Calculated properties

orthorhombic Sr2SnS3F2 [Pnma]
functional: r2SCAN
formation energy: -2.43 eV per atom

hexagonal ScZnGe [P63/mmc]
functional: r2SCAN
electrons per atom (filled shells, Sc 3d): 2.0
band centre from the Fermi level (filled shells, Sc 3d): -2.27 eV
electrons per atom (filled shells, Zn 3d): 9.9
band centre from the Fermi level (filled shells, Zn 3d): -8.07 eV
electrons per atom (filled shells, Ge 4s): 1.5
band centre from the Fermi level (filled shells, Ge 4s): -9.28 eV

rutile germania, interstitial Na (Na(i)) diffusion, 1+ charge state
functional: r2SCAN
remark: this method missed its lab check
migration barrier (along [0 0 1]): 0.23 eV

tetragonal VFePt2 [P4/mmm]
functional: r2SCAN
volume: 14.1 Å³ per atom

tetragonal CsRbGeBr4 [I4mm], ε_biax = -1% in the (110) plane
functional: PBEsol
lowest optical phonon at the zone centre (negative if imaginary): 26.41 cm⁻¹

monoclinic Pd8SbP2 [C2/m]
functional: PBEsol
remark: without LO-TO splitting
highest zone-center phonon: 363 cm⁻¹

orthorhombic Bi3ScO7 [C2221], conduction-band electrons
functional: r2SCAN + SOC
remark: The undoped crystal's own electrons and holes change the coefficient by 10 μV/K or more up to 10²⁰ per cm³ at 300 K, up to 10²¹ at 600 K and up to 10²¹ at 900 K, and the second set's often at heavier doping and lower temperature too. Those values hang on the overlap, and on giving electrons and holes the same relaxation time. r2SCAN can close a real gap. HSE06 gives these bands a gap of 0.12 eV
Seebeck coefficient at 900 K (doping 1e+18 per cm³): -18 μV/K
Seebeck coefficient at 900 K (doping 1e+19 per cm³): -19 μV/K
Seebeck coefficient at 900 K (doping 1e+20 per cm³): -28 μV/K
Seebeck coefficient at 900 K (doping 1e+21 per cm³): -62 μV/K

rhombohedral Ti2Cr3Si [R-3m]
functional: r2SCAN
states at the Fermi level: 0.94 per eV per atom

SrPtGa3 [Cmcm]
functional: r2SCAN
bulk modulus: 80 GPa

rhombohedral Ru4Ir [R-3m], Pt-for-Ir substitution, 1 out of 7
functional: r2SCAN+SOC
remark: doubtful: it includes the strain energy of another functional's geometry
substitution energy: 0.16 eV

Mo(110) deposited on SrNb2O6(010)
functional: r2SCAN+rVV10
shortest distance across: 2.08 Å
interface dipole: 1.16 eV

tetragonal SrCu2BS4 [I-42m]
functional: r2SCAN
remark: metallic, and in good metals electrons carry most of the heat
bulk over shear modulus: 2.14
longitudinal sound speed: 5.51 km/s
transverse sound speed: 2.96 km/s
mean sound speed: 3.30 km/s
Debye temperature: 378 K
minimum lattice thermal conductivity: 0.94 W/(m K)

Sm2O2Se(01-11)/Si(100) heterojunction
functional: r2SCAN+rVV10 with HSE06 band edges
remark: 4f levels left out
valence offset (film less substrate): -1.50 eV
conduction offset (film less substrate): 0.359 eV

monoclinic SrCaN [P21/m]
functional: r2SCAN+rVV10
interband ε2 (0.5 eV): 0.24
interband ε2 (0.75 eV): 0.15
interband ε2 (1 eV): 0.17
interband ε2 (1.25 eV): 0.16
interband ε2 (1.5 eV): 0.30
interband ε2 (2 eV): 3.2

triclinic CuGa2SeS3 [P1]
functional: HSE06
sizes of the largest moments within atomic spheres (Cu): 0.42 μB
sizes of the largest moments within atomic spheres (Se): 0.16 μB

Pb0.938Cr0.062S [Fm-3m], random alloy
functional: r2SCAN+rVV10
volume: 25.7 Å³ per atom

rhombohedral V3(BO3)2 [R-3]
functional: HSE06
largest atomic moment: 2.27 μB
magnetisation: 0.00 T
lead of parallel spins over the best other order: -336 meV per magnetic atom

tetragonal Ca2IrCu [P4/mmm]
functional: r2SCAN
colour CIELAB (L*): 85
colour CIELAB (a*): 1
colour CIELAB (b*): 7
colour CIELAB (C*): 7

tetragonal BeZnSn2As4 [I-4], Be vacancy defect
functional: r2SCAN with HSE06 band edges
zero phonon line (electron capture at charge 0): 0.73 eV
relaxation energy (electron capture at charge 0): 0.99 eV

monoclinic Cd2MgCaSe4 [P2/m]
functional: r2SCAN
mean distance from the Cd site to its 6 nearest neighbours: 2.849 Å

monoclinic In2GaSn2 [C2/m]
functional: r2SCAN
states at the Fermi level per eV per atom of its element (In 5s): 0.13
states at the Fermi level per eV per atom of its element (In 5p): 0.28
states at the Fermi level per eV per atom of its element (Ga 4s): 0.098
states at the Fermi level per eV per atom of its element (Ga 4p): 0.31
states at the Fermi level per eV per atom of its element (Sn 5s): 0.075
states at the Fermi level per eV per atom of its element (Sn 5p): 0.44

La10Bi8O27 [P1]
functional: r2SCAN
nearest neighbours (Bi–O): 2.03 Å
nearest neighbours (La–O): 2.29 Å

Pd3S [Cmcm], neutral Pd vacancy, site 8g at 0.19 0.35 0.25, Pd-rich
functional: r2SCAN
formation energy: 0.54 eV

hexagonal Ag3Al [P63/mmc]
functional: SCAN
remark: doubtful: it includes the strain energy of another functional's geometry
formation energy: -0.09 eV per atom

Ruddlesden-Popper Sr3Cr2O7 [I4/mmm]
functional: r2SCAN
mean spins with what they induce (Cr): 1.89 μB

Y2Ag3AuAl4 [P-4m2]
functional: r2SCAN
states at Fermi level with spin-orbit coupling: 0.45 per eV per atom

orthorhombic tantalum phosphide (TaP) [Cmcm]
functional: HSE06
remark: doubtful
lowest optical phonon at the zone centre (negative if imaginary): 50.04 cm⁻¹

rhombohedral Bi10Te3 [R-3m]
functional: r2SCAN+rVV10
vibrational free energy (50 K): 11 meV/atom
vibrational free energy (100 K): 1 meV/atom
vibrational free energy (200 K): -37 meV/atom
vibrational free energy (298 K): -86 meV/atom
vibrational free energy (600 K): -283 meV/atom
vibrational free energy (1000 K): -604 meV/atom

orthorhombic Ba3Te2S [Immm]
functional: r2SCAN+rVV10
field gradient Vzz (Te): 1.91 ×10²¹ V/m²
field gradient's asymmetry (Te): 0.20
field gradient Vzz (S): 1.40 ×10²¹ V/m²
field gradient's asymmetry (S): 0.76
quadrupole coupling size (S): 2.35 MHz
highest NQR line (S): 1.28 MHz

monoclinic Si5Ge6C [Pm], P = 3 GPa
functional: r2SCAN
lattice constant a: 6.534 Å
lattice constant b: 3.780 Å
lattice constant c: 9.248 Å
density: 4.276 g/cm³
mean distance to the nearest neighbour: 2.221 Å
shortest distance from C to its first shell of neighbours: 1.949 Å

YbIn3, (111) film, about 8 Å thick, with Sn for the outermost In
functional: LDA+SOC
remark: doubtful
density of states within about 0.2 eV of the Fermi level: 2.822 states/eV per atom

defect chalcopyrite CdAl2Te4 [I-4], at a temperature of 300 K
functional: r2SCAN+rVV10
lattice thermal conductivity (a): 3.5 W/(m K)
lattice thermal conductivity (b): 3.5 W/(m K)
lattice thermal conductivity (c): 3.8 W/(m K)